Task: estimate the r2SCAN result for GaPd2La5 (I4/mcm, No. 140).
Answer: Ga quadrupolar coupling magnitude 4.19 MHz and highest Ga NQR frequency 2.10 MHz

Task: estimate the r2SCAN result for CrCu2Rb2S4 (P4_2/mcm, No. 132).
Answer: Cu quadrupolar coupling magnitude 10.2 MHz, highest Cu NQR frequency 5.14 MHz, Vzz(Cr) 0.79 ×10²¹ V/m², EFG asymmetry (Cr) 0.00, Cr quadrupolar coupling magnitude 2.85 MHz and highest Cr NQR frequency 1.43 MHz

Task: estimate the r2SCAN result for Ga3IrLa3Si2 (P-62m, No. 189).
Answer: Ga quadrupolar coupling magnitude 39.5 MHz, highest Ga NQR frequency 19.9 MHz, Vzz(Si) -5.53 ×10²¹ V/m² and EFG asymmetry (Si) 0.00

Task: estimate the r2SCAN result for Al6ZnCa2 (C2/m, No. 12).
Answer: Zn quadrupolar coupling magnitude 1.28 MHz and highest Zn NQR frequency 0.367 MHz

Q: What does r2SCAN give for Pd2NiCo (P4/mmm, No. 123)?
A: The Ni quadrupolar coupling magnitude is 11.4 MHz, the highest Ni NQR frequency is 5.72 MHz, the Vzz(Pd) is 3.28 ×10²¹ V/m², the EFG asymmetry (Pd) is 0.24, the Pd quadrupolar coupling magnitude is 52.4 MHz and the highest Pd NQR frequency is 15.5 MHz.

Q: What does r²SCAN+rVV10 give for Eu2NaSe3 (Immm, No. 71)?
A: The Eu quadrupolar coupling magnitude is 16.9 MHz and the highest Eu NQR frequency is 4.78 MHz.

Task: estimate the r2SCAN result for SnZrLa (I4/mmm, No. 139).
Answer: Zr quadrupolar coupling magnitude 9.12 MHz, highest Zr NQR frequency 2.72 MHz, Vzz(Sn) -1.09 ×10²¹ V/m² and EFG asymmetry (Sn) 0.00

Task: estimate the r2SCAN result for ScTa2C3 (Immm).
Answer: Ta quadrupolar coupling magnitude 257 MHz and highest Ta NQR frequency 54.9 MHz